First-principles data

Calculations on Ni4Zn [R-3m] with r2SCAN yield an energy above the convex hull of 75 meV/atom, a cohesive energy Ec of 4.04 eV/atom, an electronic density of states at the Fermi level N(EF) of 1.00 per eV per atom, a bare Sommerfeld coefficient of 11.85 mJ/(mol K²) and a density ρ of 9.09 g/cm^3.

With r2SCAN, we obtain for Ir5 La1 [P6/mmm] an energy above the convex hull of 81 meV/atom, a cohesive energy Ec of 6.90 eV/atom, an electronic density of states at the Fermi level N(EF) of 1.24 per eV per atom, a bare Sommerfeld coefficient of 17.58 mJ/(mol K²), a density ρ of 17.11 g/cm^3 and a spin-orbit-corrected formation energy per atom of -0.333 eV/atom.

Calculations on C2 Ge2 Nb1 Ti3 [P3m1] with r2SCAN yield an energy above the convex hull of 19 meV/atom, a cohesive energy Ec of 6.25 eV/atom, an electronic density of states at the Fermi level N(EF) of 0.46 per eV per atom, a bare Sommerfeld coefficient of 8.64 mJ/(mol K²) and a density ρ of 6.23 g/cm^3.

Calculations on CoSnSb [F-43m] with r2SCAN yield an energy above the convex hull of 149 meV/atom, a cohesive energy Ec of 3.42 eV/atom, an electronic density of states at the Fermi level N(EF) of 0.51 per eV per atom, a bare Sommerfeld coefficient of 3.60 mJ/(mol K²), a density ρ of 8.40 g/cm^3 and a spin-orbit-corrected formation energy per atom of 0.090 eV/atom.

Calculations on Pt5Cu4Zn [P4/mmm] with r2SCAN yield an energy above the convex hull of 22 meV/atom, a cohesive energy Ec of 4.80 eV/atom, an electronic density of states at the Fermi level N(EF) of 0.55 per eV per atom, a bare Sommerfeld coefficient of 12.9 mJ/(mol K²), a density ρ of 15.81 g/cm^3 and a spin-orbit-corrected formation energy per atom of -0.237 eV/atom.

With r2SCAN, we obtain for B2 Fe4 Ta1 [Cmmm] an energy above the convex hull of 85 meV/atom, a cohesive energy Ec of 5.85 eV/atom, an electronic density of states at the Fermi level N(EF) of 0.34 per eV per atom, a bare Sommerfeld coefficient of 5.67 mJ/(mol K²), a density ρ of 9.62 g/cm^3 and a spin-orbit-corrected formation energy per atom of -0.274 eV/atom.

Calculations on Au2 Nb1 Ta1 [Cmm2] with r2SCAN yield an energy above the convex hull of 50 meV/atom, a cohesive energy Ec of 5.43 eV/atom, an electronic density of states at the Fermi level N(EF) of 0.65 per eV per atom, a bare Sommerfeld coefficient of 6.08 mJ/(mol K²), a density ρ of 15.71 g/cm^3 and a spin-orbit-corrected formation energy per atom of -0.141 eV/atom.

With r2SCAN, we obtain for Ga2 Rh8 V1 [C2/m] an energy above the convex hull of 70 meV/atom, a cohesive energy Ec of 5.25 eV/atom, an electronic density of states at the Fermi level N(EF) of 0.79 per eV per atom, a bare Sommerfeld coefficient of 20.4 mJ/(mol K²) and a density ρ of 11.17 g/cm^3.

With r2SCAN, we obtain for Mg7In6 [R-3m] an energy above the convex hull of 120 meV/atom, a cohesive energy Ec of 2.04 eV/atom, an electronic density of states at the Fermi level N(EF) of 0.41 per eV per atom, a bare Sommerfeld coefficient of 12.5 mJ/(mol K²) and a density ρ of 4.60 g/cm^3.

With r2SCAN, we obtain for Cu1 Fe2 Ir1 [Cmmm] an energy above the convex hull of 89 meV/atom, a cohesive energy Ec of 5.13 eV/atom, an electronic density of states at the Fermi level N(EF) of 0.51 per eV per atom, a bare Sommerfeld coefficient of 4.80 mJ/(mol K²), a density ρ of 11.95 g/cm^3 and a spin-orbit-corrected formation energy per atom of -0.042 eV/atom.

Calculations on Rh1 Sc1 Zn1 [Cmcm] with r2SCAN yield an energy above the convex hull of 53 meV/atom, a cohesive energy Ec of 4.40 eV/atom, an electronic density of states at the Fermi level N(EF) of 0.55 per eV per atom, a bare Sommerfeld coefficient of 3.90 mJ/(mol K²) and a density ρ of 7.14 g/cm^3.

Calculations on Ca1 I6 Pu2 [C2/m] with r²SCAN+rVV10 yield an energy above the convex hull of 33 meV/atom, a cohesive energy Ec of 3.56 eV/atom, an electronic density of states at the Fermi level N(EF) of 0.21 per eV per atom, a bare Sommerfeld coefficient of 4.41 mJ/(mol K²), a density ρ of 5.86 g/cm^3 and a spin-orbit-corrected formation energy per atom of -1.438 eV/atom.